DFT results

[r2SCAN+rVV10] MnReAl10 (space group Imm2): energy of mixing from MnAl5 and ReAl5 in the P-62m structure = 4.314 meV/atom